Computed values

compound  symmetry  method  remark  result
BaNi$_{4}$O$_{8}$  R$\bar{3}$m  r2SCAN+U  -  largest atomic moment 1.67 μB; magnetisation 0.00 T; lead of parallel spins over the best other order -2 meV per magnetic atom
AlV$_{2}$O$_{4}$  P2$_{1}$2$_{1}$2$_{1}$  r2SCAN+U  -  largest atomic moment 1.96 μB; magnetisation 0.00 T
Li2ZnMnF6  R-3  DFT-r2SCAN  -  largest atomic moment 4.25 μB; magnetisation 0.00 T; lead of parallel spins over the best other order -1 meV per magnetic atom
ZnHfRuO$_{6}$  P321  DFT-r2SCAN  the magnetic order is undecided  largest atomic moment 1.07 μB; magnetisation 0.23 T; size of the spin polarisation at Fermi level 100 %; lead of parallel spins over the best other order 1 meV per magnetic atom
NaCa$_{5}$Ni$_{4}$O$_{12}$  C2  r2SCAN+U  -  largest atomic moment 1.94 μB; magnetisation 0.24 T
Ca$_{2}$FeRh$_{4}$B$_{4}$  Fmmm  DFT-PBEsol  -  largest atomic moment 1.41 μB; magnetisation 0.00 T; size of the spin polarisation at Fermi level 0.00 %; lead of parallel spins over the best other order -38 meV per magnetic atom
HfMn3Co8Si4  Pm-3m  DFT-r2SCAN  -  largest atomic moment 3.19 μB; magnetisation 1.08 T; size of the spin polarisation at Fermi level 100 %; lead of parallel spins over the best other order 108 meV per magnetic atom
CrRuO5  P21, monoclinic  r2SCAN+rVV10  -  largest atomic moment 1.12 μB; magnetisation 0.00 T; lead of parallel spins over the best other order -84 meV per magnetic atom
Ag2RuF6  P42/mnm, tetragonal  DFT-r2SCAN  the magnetic order is undecided  largest atomic moment 1.16 μB; magnetisation 0.17 T; lead of parallel spins over the best other order 0.0 meV per magnetic atom
CuW$_{23}$N$_{48}$  C222  DFT-r2SCAN  -  largest atomic moment 0.84 μB; magnetisation 0.04 T; size of the spin polarisation at Fermi level 100 %; lead of parallel spins over the best other order 7 meV per magnetic atom
CaMnTeO$_{6}$  P312  r2SCAN+U  -  largest atomic moment 2.61 μB; magnetisation 0.00 T; lead of parallel spins over the best other order -1 meV per magnetic atom